Q: What does DFT (PBEsol) give for Al4AsIn4P4Sb3 (Cm, #8)?
A: The unit cell volume (32 atoms) is 843.9 Å³.

Task: estimate the r2SCAN meta-GGA result for LaRhNiSnSb (P4/nmm).
Answer: unit cell volume 206.8 Å³, number of formula units Z 2 and volume per atom 20.68 Å³

Task: estimate the PET-OMat-S (machine-learned potential) result for CdCo3O4 (P-4m2, #115) (remark: not the ground state).
Answer: unit cell volume (Z = 1) 106.6 Å³

Task: estimate the optB86b-vdW result for CaNaP (F-43m, #216).
Answer: unit cell volume (12 atoms) 304.7 Å³

Q: What does r2SCAN meta-GGA give for Hf6OsSb2 (P-62m, #189)?
A: The unit cell volume is 190.1 Å³, the number of atoms in the cell is 9 and the volume per atom is 21.12 Å³.

Q: What does CHGNet 0.3.0 (machine-learned potential) give for RhRuTi2 (Fm-3m, #225)?
A: The unit cell volume (16 atoms) is 237.6 Å³.

Task: estimate the DFT (PBEsol) result for CdMgSe5Zn3 (R3m, #160).
Answer: unit cell volume (hexagonal axes) 725.3 Å³ and number of formula units Z 3

Task: estimate the HSE06 hybrid DFT result for H6K3Sc (C2/m, #12).
Answer: unit cell volume 363.9 Å³ and number of formula units Z 2

Q: What does WC give for Ni6SiTi (P4/mmm, #123)?
A: The unit cell volume (8 atoms) is 87.06 Å³.

Q: What does EAM (force field) give for PtAgCu2 (Fm-3m)?
A: The unit cell volume is 215.3 Å³ and the number of atoms in the cell is 16.

Task: estimate the r2SCAN meta-GGA result for CsRbK2MgAs2 (R3m).
Answer: unit cell volume (hexagonal axes, Z = 3) 902.2 Å³ and volume per atom 42.96 Å³

Q: What does PBE+D3(BJ) give for BiSb3Se2Te4 (R3m, #160)?
A: The unit cell volume (hexagonal axes) is 901.5 Å³ and the number of formula units Z is 3.

Task: estimate the r2SCAN meta-GGA result for CuSc4Zr (P4/mmm, #123).
Answer: unit cell volume 132.8 Å³, number of atoms in the cell 6 and volume per atom 22.13 Å³

Q: What does r2SCAN meta-GGA give for LaRhSn3 (I4mm, #107)?
A: The unit cell volume (Z = 2) is 250.9 Å³ and the volume per atom is 25.09 Å³.

Q: What does rev-vdW-DF2 give for AlInPSb (Pm, #6)?
A: The unit cell volume (8 atoms) is 220.3 Å³.

Q: What does r2SCAN meta-GGA give for MnO3Tc (Pnma, #62)?
A: The unit cell volume (20 atoms) is 212.8 Å³.

Task: estimate the MACE-MPA-0 (machine-learned potential) result for CMo (P63/mmc, #194) (remark: doubtful: it relaxed to a cell whose proportions differ from the given one's by over 8%).
Answer: unit cell volume 40.83 Å³, number of formula units Z 2 and volume per atom 10.21 Å³

Task: estimate the DFT (PBEsol) result for reedmergnerite (BNaO8Si3).
Answer: unit cell volume (26 atoms) 298.2 Å³

Task: estimate the PET-MAD-S 1.6 (machine-learned potential) result for AlGaN2 (P3m1, #156).
Answer: unit cell volume 87.21 Å³ and number of formula units Z 2

Task: estimate the HSE06 hybrid DFT result for BeCdSeTe (Pmm2, #25).
Answer: unit cell volume (4 atoms) 101.3 Å³

Task: estimate the DFT (PBE) result for NiPdSi2 (Pmn21, #31).
Answer: unit cell volume 109.7 Å³ and number of formula units Z 2

Q: What does r2SCAN+rVV10 give for AgBr4Rb (P21/c, #14)?
A: The unit cell volume is 385.8 Å³ and the number of atoms in the cell is 12.

Task: estimate the PBE+D3(BJ) result for ordered W0.75Mo0.25Te2 (Pm, #6).
Answer: unit cell volume 295.5 Å³ and number of atoms in the cell 12

Q: What does DFT (PBEsol) give for Ge4MoTi (F222, #22)?
A: The unit cell volume is 364.5 Å³ and the number of formula units Z is 4.

Task: estimate the r2SCAN meta-GGA result for BiLa3O6 (I213, #199).
Answer: unit cell volume (80 atoms) 1456 Å³

Task: estimate the r2SCAN meta-GGA result for Ag12ZnAl3 (P4/mmm).
Answer: unit cell volume 265.8 Å³ and number of formula units Z 1

Task: estimate the r2SCAN meta-GGA result for Cu15InAl4 (P4/mmm).
Answer: unit cell volume 248.6 Å³, number of formula units Z 1 and volume per atom 12.43 Å³

Task: estimate the r2SCAN meta-GGA result for Cs2MnF2I4 (I4/mmm).
Answer: unit cell volume 703.2 Å³, number of atoms in the cell 18 and volume per atom 39.07 Å³

Task: estimate the r2SCAN meta-GGA result for Cu2S3Sn (Imm2, #44).
Answer: unit cell volume (Z = 2) 239.9 Å³ and volume per atom 19.99 Å³

Task: estimate the r2SCAN+rVV10 result for Ca2Rh3Ni2B4 (Fmmm).
Answer: unit cell volume (Z = 4) 558.0 Å³ and volume per atom 12.68 Å³

Task: estimate the DFT (PBEsol) result for Co3Hf (R-3m, #166).
Answer: unit cell volume (hexagonal axes, Z = 9) 447.3 Å³ and volume per atom 12.42 Å³

Task: estimate the r2SCAN meta-GGA result for Y2Pt6GaB (R-3m).
Answer: unit cell volume (hexagonal axes, Z = 3) 525.0 Å³